Calculated properties

We ran r2SCAN on LaAl8 in I4/mmm and found that its R(450 nm) is 78 %, its R(550 nm) is 76 %, its R(633 nm) is 78 % and its R(650 nm) is 79 %.